Computed values

Compound; Symmetry; System; Functional; Remark; Result
Fe₄Sc₃Ge₄; Immm; -; DFT-r2SCAN; -; "mean Bader charge on scandium atoms 1.55 e; mean Bader charge on iron atoms -0.04 e; mean Bader charge on germanium atoms -1.12 e"
AgYSe₂; P2₁2₁2₁; -; DFT-r2SCAN; -; "pressure coefficient of the band gap dE_g/dP -47.5 meV/GPa; calculated dE_g/d ln V 2.68 eV; calculated aV (lowest direct gap) 2.68 eV; bulk modulus 56.4 GPa"
Al₃Ga₂Ba₃; Cmcm; -; DFT-r2SCAN; -; "imaginary part of the interband dielectric function at 0.5 eV 35; imaginary part of the interband dielectric function at 0.75 eV 21; imaginary part of the interband dielectric function at 1 eV 20; imaginary part of the interband dielectric function at 1.25 eV 17; imaginary part of the interband dielectric function at 1.5 eV 17; imaginary part of the interband dielectric function at 2 eV 17"
Rh₂MoB₄; Immm; -; DFT-r2SCAN; -; "plasma energy 4.48 eV; square root of the mean-square Fermi velocity 5.32 ×10⁵ m/s; figure of merit ρ0λ 14.0 ×10⁻¹⁶ Ω m²; lowest plasma frequency ωp 3.59 eV; maximum Drude plasma frequency 5.22 eV; ρλ along the most favorable axis 10.7 ×10⁻¹⁶ Ω m²"
Y2GaTe; Cmcm; -; PET-OMat-S (machine-learned potential); without LO-TO splitting; top zone-centre optical mode 172 cm^-1
RhCeC₂; P4₃; -; DFT-r2SCAN; -; "Ce 5d orbital occupancy per atom 1.8; occupied Ce 5d band centre relative to EF -3.65 eV; Ce 4f orbital occupancy per atom 1.2; occupied Ce 4f band centre relative to EF -0.40 eV; Rh 4d orbital occupancy per atom 8.0; occupied Rh 4d band centre relative to EF -3.11 eV"
AgCsS₄; P2₁2₁2₁; -; r2SCAN+rVV10; -; "average atomic basin volume of cesium from Bader analysis 36.1 Å³; average atomic basin volume of silver from Bader analysis 21.1 Å³; average atomic basin volume of sulfur from Bader analysis 26.1 Å³"
In₂MgS₄; R3̄m; -; r2SCAN+rVV10; -; "ab-plane effective electron mass 0.20 mₑ; c-axis electron effective mass 0.24 mₑ"
RuLaC₂; Amm2; -; DFT-r2SCAN; -; "imaginary part of the interband dielectric function at 3 eV 13; imaginary part of the interband dielectric function at 5 eV 7.4"
NbTiC; R3m; neutral native titanium interstitial, pure-element reservoirs, 24-atom supercell; MACE-MPA-0 (machine-learned potential); -; defect formation energy 4.3 eV
Ba3Al3As5; R-3c; interstitial As, in the growth that favours it most; r2SCAN+rVV10 with HSE06 band edges; -; "defect formation energy of the -1 charge state for EF at the valence band edge 1.85 eV; defect formation energy of the -3 charge state for EF at the valence band edge 5.49 eV"
Ir₂Sc; P6₃/mmc; 193Ir Mössbauer parameters; DFT-r2SCAN; -; mean isomer shift δ with respect to metallic iridium 1.18 mm/s
PuK₂Br₆; C2/m; -; r2SCAN+U; -; "mean Bader charge on potassium atoms 0.88 e; mean Bader charge on plutonium atoms 2.09 e; mean Bader charge on bromine atoms -0.64 e"
PuBiCaO₆; P3̄1c; -; r2SCAN+U; -; enthalpy of formation -2.3 eV per atom
Ca₃Au/GaSb(100) contact; -; -; r2SCAN with HSE06 band edges; this method failed its lab check; "φBn 0.01 eV; φBp 0.53 eV"
Ga₂NbHf₃; Cmmm; -; DFT-r2SCAN; -; "Hf 5d orbital occupancy per atom 3.0; occupied Hf 5d band centre relative to EF -1.71 eV; Nb 4d orbital occupancy per atom 4.4; occupied Nb 4d band centre relative to EF -1.27 eV; Ga 4s orbital occupancy per atom 1.1; occupied Ga 4s band centre relative to EF -6.72 eV"